Simulation summary

r2SCAN+U run on Fe2GeO5 in #9 finished: largest altermagnetic splitting between spin-up and spin-down bands = 0.20 eV, avg. altermagnetic splitting ΔE_avg = 0.047 eV, energy of the lowest non-altermagnetic order relative to the lowest altermagnetic order = 30.9 meV per magnetic atom
PBEsol+DMFT at 600 K, paramagnetic run on Sr2Ag(PO4)2 in #12, double counting: following, kelvin: 600 finished: paramagnetic DMFT band gap = 1.9 eV, max. long-lived local moment mz (DMFT, PM phase) = 0.7 μB, largest instantaneous local magnetic moment along one axis from DMFT = 0.87 μB